DFT results

1. ordered Sn0.5Si0.125Ge0.375 in Pmm2, orthorhombic, +2.25% shear strain between [001] and [100]: PBEsol calculated E_gap 0.00 eV
2. MoBi2O6 in Cmce, orthorhombic: r²SCAN calculated E_gap 0.45 eV [expt.: MoBi2O6 (Pca21): band gap 2.8 eV]
3. Ti3Mn2N3 in I4/mmm, tetragonal: r²SCAN calculated E_gap 0.00 eV
4. NaKGe2As2 (11-20) surface in P3m1, trigonal, 7.6 Å film: HSE06 calculated E_gap 0.98 eV
5. Cu2Sn in P-3m1, on the lattice of Cu2Al: HSE06 calculated E_gap 0.00 eV
6. Hf3Ti2Ir3 in P63/mcm: r²SCAN calculated E_gap 0.00 eV
7. SnTlS3 in P-1, triclinic: HSE06 calculated E_gap 2.01 eV
8. ZrTiWTe6 in P312: HSE06 calculated E_gap 0.00 eV
9. WRb2F6 in P-3m1, trigonal: HSE06 calculated E_gap 1.96 eV
10. ordered Mg0.75Zn0.25O in Pm-3m, cubic, at 5 GPa: HSEsol calculated E_gap 4.25 eV
11. ordered BaS0.5Se0.5 in R-3m, rhombohedral: r²SCAN-L calculated E_gap 2.27 eV
12. V5Al3 in I4/mmm, (100) surface, 3.7 Å film: r²SCAN+D3(BJ)-ATM calculated E_gap 0.00 eV